Formula  Space group  Theory  Cell volume V (hexagonal axes) [Å³]  Number of atoms in the cell
Rb2CaNiCl6  R-3m  r2SCAN+U+rVV10  1604  60